Calculated properties

formula & space group & case & method & remark & result \\
\hline
CoPt3Si8 & Cmmm, #65 & - & PBEsol & - & lowest optical phonon frequency at Γ (imaginary shown as negative) 60.10 1/cm; electron-phonon coupling parameter 0.226; electron mean free path at 300 K 19.00 nm \\
zinc indium selenide (ZnIn2Se4) & R3m, #160 & - & rVV10 & - & K0 40 GPa \\
Mg4Ir7As6 & Im-3m, #229 & - & r2SCAN & - & heat of formation -0.50 eV/atom \\
BaSrW2O8 & I-4, #82 & - & PBEsol & - & ε(0) 9.5 \\
TeAsI & C2/m, #12 & - & PET-MAD-S 1.6+D3(BJ) (machine-learned potential) & without LO-TO splitting & maximum zone-center phonon frequency (no LO-TO splitting) 208 1/cm \\
C24H28N4O14 & P1 & - & r2SCAN+rVV10 & - & ΔE_hull 219 meV per atom; crystal binding energy relative to isolated atoms 4.87 eV/atom; density ρ 1.65 g cm⁻³ \\
ZrNb2WO4(AsO4)4 & P4, #75 & - & r2SCAN & - & modulus of elasticity in shear 54 GPa; elastic modulus (E) 126 GPa \\
SnCoGe(110) slab & F-43m, #216 & 10.4 Å film & r2SCAN+rVV10 & - & WF 4.67 eV \\
Rb3Sc2PaS6 & C2/m, #12 & - & r2SCAN+rVV10 & - & Pa spin moment magnitude (with SOC) 0.86 μB \\
Fe5Pt6Zn & C2/m & - & r2SCAN & - & ρλ product along the least favorable axis 17.5 ×10⁻¹⁶ Ω m²; current spin polarization 75 % \\
TiGe & P-6m2, #187 & - & PBEsol+DMFT & - & maximum long-time d-shell magnetic moment in the paramagnetic phase 0.905 μB; instantaneous d-shell moment (maximum over sites) 1.771 μB; quasiparticle mass renormalization 1.737 \\
Ca6Sb2ON & Fm-3m & - & r2SCAN & - & electronic DOS at the Fermi energy 0.22 per eV per atom \\